Calculated properties

r2SCAN+rVV10 run on monoclinic SrAl4O7 (100) with a cubic NiAl (111) overlayer (remark: this method failed a lab check: work of separation) finished: work of separation = 0.93 J/m2
r2SCAN+rVV10 run on Cmcm MgTi2O5(001) on R-3m KNdS2(0001) finished: work of separation = 0.297 J/m2, closest atomic contact across the interface = 2.63 Å, interface dipole = 1.76 eV
r2SCAN+rVV10 run on trigonal AgScSe2 (10-10) with a cubic NaCl (100) overlayer finished: work of separation = 0.347 J/m2, closest atomic contact across the interface = 2.51 Å, interface dipole = -1.87 eV
r2SCAN+rVV10 run on cubic Ge (111) with a rock-salt TbN (100) overlayer, coincidence cell 2 finished: work of separation = 1.34 J/m2, closest atomic contact across the interface = 1.96 Å, interface dipole = -1.79 eV
r2SCAN+rVV10 run on Pb (001)/tungsten carbide-type MoC (10−11) finished: work of separation = 1.72 J/m2, Wad (capped at 2γ_metal) = 0.93 J/m2, Young's contact angle = 0 degrees, equilibrium interface separation deq = 2.34 Å
r2SCAN+rVV10 run on Ba (110)/FeB-type ZrSi (210) finished: work of separation = 1.42 J/m2, Wad (capped at 2γ_metal) = 0.80 J/m2, Young's contact angle = 0 degrees, equilibrium interface separation deq = 2.47 Å
r2SCAN+rVV10 run on tetragonal BaTiO3 (100) with a cubic InP (110) overlayer finished: work of separation = 0.75 J/m2, closest atomic contact across the interface = 2.25 Å, interface dipole = 0.12 eV
r2SCAN+rVV10 run on tetragonal BaSrTi2O6 (100) [perovskite (110)] with a γ-AgI (110) overlayer finished: work of separation = 0.45 J/m2, closest atomic contact across the interface = 2.22 Å, interface dipole = 0.70 eV
r2SCAN+rVV10 run on spinel Mg2GeO4 (110) with a cubic Ge (110) overlayer finished: work of separation = 1.96 J/m2, closest atomic contact across the interface = 1.84 Å, interface dipole = -0.509 eV
r2SCAN+rVV10 run on CuPd(110) on HfO2(210) (polar orthorhombic hafnia structure) (remark: this method failed a lab check: a work of adhesion's change between two substrates) finished: work of separation = 1.42 J/m2, Wad (capped at 2γ_metal) = 1.42 J/m2, Young's contact angle = 106 degrees
r2SCAN+rVV10 run on hexagonal AlN (10-10) with a cubic SnTe (100) overlayer finished: work of separation = 1.02 J/m2, closest atomic contact across the interface = 2.24 Å, interface dipole = 0.02 eV
r2SCAN+rVV10 run on Immm K2PtS2(001) on I-42d CuInS2(101) finished: work of separation = 0.383 J/m2, closest atomic contact across the interface = 3.00 Å, interface dipole = -2.77 eV